formula, source, volume of the conventional unit cell [Å³]
"Cu9Ga4 (D8_3, P-43m, 52 atoms per cell)", experimental, 665